Computed values

the Co2MnSi(110) [Fm-3m]/PbTi3O7(100) [P2_1/m] interface, fit 2 was studied in r2SCAN+rVV10 (remark: this method failed a lab check: work of separation), where its interface separation energy equals 0.909 J m⁻². Within r2SCAN+rVV10, Ir(111)/YF3(010) (remark: this method failed a lab check: a work of adhesion's change between two substrates) is found to have a work of interfacial separation per unit area of 0.410 J m⁻², an adhesion energy Wad (capped at twice the metal's surface energy) of 0.410 J m⁻² and a contact angle of 149 degrees. Within r2SCAN+rVV10, the AlGaAs2(001) [P-4m2] [zincblende (100)]/ZnAs2(100) [P2_1/c] interface is found to have an interface separation energy of 0.67 J m⁻², a d_min (film–substrate) of 2.43 angstrom and an interface dipole potential of 0.50 eV. Within r2SCAN+rVV10, the MgS(100) [Fm-3m]/CaZnF4(001) [I4_1/a] interface is found to have an interface separation energy of 1.36 J m⁻², a d_min (film–substrate) of 1.94 angstrom and an interface dipole potential of -1.03 eV. the VB2(10-12) [P6/mmm]/ScNi2(100) [Fd-3m] interface was studied in r2SCAN+rVV10, where its interface separation energy equals 4.03 J m⁻², its d_min (film–substrate) equals 1.94 angstrom and its work function difference (VB2 minus ScNi2) equals 0.75 eV. Ti(0001)/SrO(001) was studied in r2SCAN+rVV10 (remark: this method failed a lab check: a work of adhesion's change between two substrates), where its work of interfacial separation per unit area equals 1.63 J m⁻², its adhesion energy Wad (capped at twice the metal's surface energy) equals 1.63 J m⁻² and its contact angle equals 109 degrees. Within r2SCAN+rVV10, P42/mnm RuO2(110) on P42/mnm TiO2(110) (remark: this method failed a lab check: work of separation) is found to have an interface separation energy of 2.42 J m⁻². Within r2SCAN+rVV10, the ThN(100) [Fm-3m]/Ag(100) [Fm-3m] interface is found to have an interface separation energy of 1.80 J m⁻², a d_min (film–substrate) of 3.06 angstrom and a work function difference (ThN minus Ag) of -2.09 eV. the YAg(110) [Pm-3m]/Sr2B2O5(101) [P2_1/c] interface was studied in r2SCAN+rVV10 (remark: this method failed a lab check: work of separation), where its interface separation energy equals 1.10 J m⁻². Within r2SCAN+rVV10, the ScS(100) [Fm-3m]/TlCl(100) [Pm-3m] interface (remark: this method failed a lab check: work of separation) is found to have an interface separation energy of 0.36 J m⁻². the CuGaS2(110) [I-42d]/SrZrO3(110) [Pm-3m] interface was studied in r2SCAN+rVV10, where its interface separation energy equals 1.09 J m⁻², its d_min (film–substrate) equals 1.83 angstrom and its interface dipole potential equals 0.916 eV. Re(0001)/N-ended Ta2N(11−21) was studied in r2SCAN+rVV10, where its work of interfacial separation per unit area equals 3.61 J m⁻², its adhesion energy Wad (capped at twice the metal's surface energy) equals 3.61 J m⁻², its contact angle equals 83 degrees and its interlayer distance at the interface equals 1.39 angstrom.